r2SCAN+rVV10 run on SnIrSe4 (space group C2/m) finished: ε_2 at 3 eV excluding the intraband (Drude) term = 13, ε_2 at 5 eV excluding the intraband (Drude) term = 9.0
DFT-r2SCAN run on (001)-oriented Na2NbF7 surface (space group C2/c) finished: E_surf = 0.19 J/m2
DFT-r2SCAN run on BaAg2F8 (space group I-4) finished: ⟨V_Bader⟩(Ag) = 15.1 Å^3, ⟨V_Bader⟩(Ba) = 23.3 Å^3, ⟨V_Bader⟩(F) = 14.6 Å^3
r2SCAN+rVV10 run on amorphous Si0.491N0.509:H (26 at.% H, mass density 2.3 g cm⁻³) (remark: a learned potential made the glass; this method failed its lab check; its conductivities tend to be low) finished: thermal conductivity (Allen-Feldman, 100 K) = 0.342 W m⁻¹ K⁻¹, thermal conductivity (Allen-Feldman, 150 K) = 0.520 W m⁻¹ K⁻¹, thermal conductivity (Allen-Feldman, 200 K) = 0.655 W m⁻¹ K⁻¹, thermal conductivity (Allen-Feldman, 250 K) = 0.759 W m⁻¹ K⁻¹, thermal conductivity (Allen-Feldman, 400 K) = 0.953 W m⁻¹ K⁻¹, thermal conductivity (Allen-Feldman, 500 K) = 1.02 W m⁻¹ K⁻¹
RPA+ on HSE06's orbitals run on InGaAs2, Sb hopping between interstitial positions, ordered zinc-blende, +1 charge state (remark: The search reached its limit of time before it had tried every likely hop, so a lower path is likelier than usual; The program warned of gap_may_close) finished: E_m along [1 0 0] = 0.96 eV
DFT-r2SCAN run on Zr2Pt (space group I4/mcm) (remark: metallic, and in good metals electrons carry most of the heat) finished: ratio of bulk to shear moduli (K/G) = 5.57, longitudinal speed of sound = 4.22 km s⁻¹, transverse wave speed c_T = 1.61 km s⁻¹, average sound speed v_avg = 1.82 km s⁻¹, Debye temperature (Θ_D) = 199 K, κ_min = 0.56 W m⁻¹ K⁻¹
DFT-r2SCAN run on In7GaO12 (space group C2/c), at 300 K finished: frequency at 50% cumulative lattice thermal conductivity = 56 cm⁻¹, frequency at 90% cumulative lattice thermal conductivity = 122 cm⁻¹
r2SCAN+rVV10 run on BaIn2Sb2 (space group P63/mmc) finished: solar absorptance α_s (opaque) = 57 %, visible light transmittance of a 10 nm film = 24 %, bandwidth of hyperbolic dispersion = 0.00 eV, mean imaginary dielectric constant ε₂ due to interband transitions at wavelengths of 800 to 2500 nm = 2.2
r2SCAN+U run on AgMoF6 (space group P-1) finished: bulk modulus K = 14 GPa
r2SCAN+rVV10 shifted to the HSE06 gap run on C15H9BrN2O3S (space group P-1) finished: n_∞ = 1.94, clamped-ion dielectric permittivity ε(∞) = 3.75, real part of the complex refractive index at 589 nm = 2.05, long-wavelength birefringence = 0.359, double refraction for 589 nm light = 0.432, ν_d = 9.6
r2SCAN+SOC run on YAg3Te3 (space group R-3) finished: Seebeck coefficient S of the undoped material at 600 K = 327 μV/K, Seebeck coefficient S of the undoped material at 900 K = 302 μV/K
r2SCAN+rVV10 run on NaInGa2Cl8 (space group P-3) finished: average Bader charge of Na = 0.88 e, average Bader charge of In = 0.85 e, average Bader charge of Ga = 1.65 e, average Bader charge of Cl = -0.63 e